Computed values

When tetragonal AuLa₂LiO₂Se₂ [P4̄m2, #115] is calculated with DFT-PBEsol, the directional harmonic mean hole mass ⟨1/m_h*⟩⁻¹ is 0.456 m_e, the modulus of rigidity (Hill average) is 34.46 GPa, the polycrystalline Young's modulus (Hill) is 89.67 GPa, the elastic stiffness constant C11 is 147.6 GPa and the elastic stiffness constant C12 is 51.18 GPa.
We ran vdW-DF3-opt2 on orthorhombic Pt₃Rb₂Se₄ [Fmmm, #69] and found that its directional harmonic mean hole mass ⟨1/m_h*⟩⁻¹ is 0.547 m_e.
When trigonal Zn₃MgSeTe₃ [P3m1, #156] is calculated with DFT-r2SCAN, the directional harmonic mean hole mass ⟨1/m_h*⟩⁻¹ is 0.309 m_e.
We ran DFT-r2SCAN on trigonal Yb₂O₂S [P3̄m1, #164] (P = 6 GPa) (remark: 4f levels left out) and found that its directional harmonic mean hole mass ⟨1/m_h*⟩⁻¹ is 0.895 m_e.
We ran DFT (LDA) on KNa2POS3 [Cm] and found that its directional harmonic mean hole mass ⟨1/m_h*⟩⁻¹ is 0.956 m_e.
When Li2Ti7Nb6O30 [P3] (-3% uniaxial strain along [1-100]) is calculated with DFT-HSE06 (remark: doubtful), the directional harmonic mean hole mass ⟨1/m_h*⟩⁻¹ is 2.930 m_e.
We ran OFR2 on AcBr2I [Cmcm] and found that its directional harmonic mean hole mass ⟨1/m_h*⟩⁻¹ is 0.813 m_e.
We ran DFT-PBEsol on rhombohedral CaRaSe₂ [R3̄m, #166] (remark: doubtful: two programs disagree under PBEsol) and found that its directional harmonic mean hole mass ⟨1/m_h*⟩⁻¹ is 0.394 m_e.
We ran DFT-PBEsol on orthorhombic Ga₂ZnO₄ [Cmcm, #63] and found that its directional harmonic mean hole mass ⟨1/m_h*⟩⁻¹ is 1.387 m_e and its median optical transition energy is 8.599 eV.
When rhombohedral C₄F₆ [R3̄m, #166] (P = 3 GPa) is calculated with HSE06+D3 (remark: doubtful), the directional harmonic mean hole mass ⟨1/m_h*⟩⁻¹ is 5.491 m_e.
When triclinic C₁₂H₁₀Cl₂CdN₂O₄ [P1̄, #2] is calculated with DFT (LDA) (remark: doubtful), the directional harmonic mean hole mass ⟨1/m_h*⟩⁻¹ is 1.758 m_e.
We ran HSEsol on C5Cl3MnO5Sn [P21/c] (remark: doubtful) and found that its directional harmonic mean hole mass ⟨1/m_h*⟩⁻¹ is 6.709 m_e.
We ran DFT-PBEsol on monoclinic Cd₃MgS₃Se [Pm, #6] and found that its directional harmonic mean hole mass ⟨1/m_h*⟩⁻¹ is 0.358 m_e, its modulus of rigidity (Hill average) is 16.54 GPa, its polycrystalline Young's modulus (Hill) is 45.26 GPa, its Poisson's ratio (Voigt–Reuss–Hill average) is 0.368, its v_L (polycrystal) is 4.216 km s⁻¹ and its shear sound speed (polycrystalline) is 1.925 km s⁻¹.
When orthorhombic AsInO₃ [Pna2₁, #33] is calculated with DFT-PBEsol (remark: doubtful), the directional harmonic mean hole mass ⟨1/m_h*⟩⁻¹ is 1.604 m_e.
We ran r2SCAN+D3(BJ) on SnPtSSe3 [Cm] and found that its directional harmonic mean hole mass ⟨1/m_h*⟩⁻¹ is 0.395 m_e and its median optical transition energy is 3.364 eV.
When triclinic C₈H₇BrO₂Ru [P1̄, #2] is calculated with r2SCAN+rVV10 (remark: doubtful), the directional harmonic mean hole mass ⟨1/m_h*⟩⁻¹ is 6.799 m_e.
When monoclinic Ca₄Mg₂As₂BiSb [Cm, #8] is calculated with DFT (LDA), the directional harmonic mean hole mass ⟨1/m_h*⟩⁻¹ is 0.364 m_e.
We ran MGGAC on XeBr2 [I4/mmm] (remark: doubtful) and found that its directional harmonic mean hole mass ⟨1/m_h*⟩⁻¹ is 5.276 m_e.
We ran PBEsol+D3(BJ) on cubic CdKF₃ [Pm3̄m, #221] (remark: doubtful) and found that its directional harmonic mean hole mass ⟨1/m_h*⟩⁻¹ is 0.948 m_e.
When Cd2SiSeS3 [P1] is calculated with DFT-HSE06 (remark: doubtful), the directional harmonic mean hole mass ⟨1/m_h*⟩⁻¹ is 0.751 m_e.
We ran DFT-HSE06 on Ag2CaSnCl6 [R3] (remark: doubtful) and found that its directional harmonic mean hole mass ⟨1/m_h*⟩⁻¹ is 3.869 m_e.
We ran MVS on Ba2Hf3S8 [C2/m] and found that its directional harmonic mean hole mass ⟨1/m_h*⟩⁻¹ is 1.577 m_e.
When tetragonal SnHf₂GeO₈ [I4̄m2, #119] is calculated with GLLB-SC, the directional harmonic mean hole mass ⟨1/m_h*⟩⁻¹ is 1.780 m_e.
When trigonal RbCsSF₆ [P3m1, #156] is calculated with DFT-PBEsol (remark: doubtful), the directional harmonic mean hole mass ⟨1/m_h*⟩⁻¹ is 3.780 m_e.